DFT results

- monoclinic La3Pd4Au2 (C2/m, no. 12): r2SCAN volume 23.0 Å³ per atom
- tetragonal TiRu5Si4 (P4/mmm, no. 123): PET-OMat-S (machine-learned potential) volume 13.0 Å³ per atom